Simulation summary

CaZnPb, slab model of the (10-10) surface, thickness ≈ 12 Å, Ga substituted for the outermost Zn by HSE06 hybrid DFT → D(E) averaged from about 0.2 eV below to about 0.2 eV above E_F 0.444 states/eV per atom
FeCoS2 in P-4m2, on the lattice of MnCoS2 by HSE06 hybrid DFT → D(E) averaged from about 0.2 eV below to about 0.2 eV above E_F 0.261 states/eV per atom, mean Fermi speed 5.936 10⁵ m/s
Rh3Pt4 in Immm by MGGAC → D(E) averaged from about 0.2 eV below to about 0.2 eV above E_F 1.676 states/eV per atom
ZrTiNbAu in P4mm by GGA-PBEsol → D(E) averaged from about 0.2 eV below to about 0.2 eV above E_F 1.033 states/eV per atom, Hill shear modulus 43.55 GPa, isotropic Young's modulus in the Voigt–Reuss–Hill (VRH) scheme 118.8 GPa, single-crystal elastic constant C11 181.0 GPa, single-crystal elastic constant C12 138.9 GPa, single-crystal elastic constant C13 121.7 GPa
Ti5CN4 in I4/mmm by rMS-RPBEl → D(E) averaged from about 0.2 eV below to about 0.2 eV above E_F 0.373 states/eV per atom
Mg3InN3 in P4/mmm by GGA-PBEsol → D(E) averaged from about 0.2 eV below to about 0.2 eV above E_F 0.396 states/eV per atom, Hill shear modulus 51.96 GPa, isotropic Young's modulus in the Voigt–Reuss–Hill (VRH) scheme 134.1 GPa, single-crystal elastic constant C11 181.0 GPa, single-crystal elastic constant C12 74.52 GPa, single-crystal elastic constant C13 49.72 GPa
YZn2Si2 in C2/m by r2SCAN meta-GGA → D(E) averaged from about 0.2 eV below to about 0.2 eV above E_F 0.321 states/eV per atom, Drude plasma energy ħω_p averaged over directions 5.843 eV, orientationally averaged ρλ figure of merit 12.84 10⁻¹⁶ Ω m²
NbRu2Pt in P4/mmm by r2SCAN meta-GGA → D(E) averaged from about 0.2 eV below to about 0.2 eV above E_F 0.726 states/eV per atom, mean Fermi speed 4.846 10⁵ m/s, Drude plasma energy ħω_p averaged over directions 6.094 eV, bare in-plane plasma frequency ω_p,ab 6.348 eV, unscreened plasma frequency along c 5.551 eV, orientationally averaged ρλ figure of merit 8.297 10⁻¹⁶ Ω m²
gray As, uniaxially strained by -1% along [11-20] by DFT-LDA → D(E) averaged from about 0.2 eV below to about 0.2 eV above E_F 0.058 states/eV per atom, strain energy 0.787 meV/atom, stress along the uniaxial loading direction (positive for tension) -1.133 GPa
Mg2ZrN2 in P-3m1, -2% uniaxial strain along [0001] by rSCAN → D(E) averaged from about 0.2 eV below to about 0.2 eV above E_F 0.231 states/eV per atom, strain energy 3.922 meV/atom, stress along the uniaxial loading direction (positive for tension) -4.627 GPa
Hf2Zr2CN in Cmmm by r2SCAN+SOC → D(E) averaged from about 0.2 eV below to about 0.2 eV above E_F 0.474 states/eV per atom
CaAgBi2 in P4/nmm by HSE12 → D(E) averaged from about 0.2 eV below to about 0.2 eV above E_F 0.417 states/eV per atom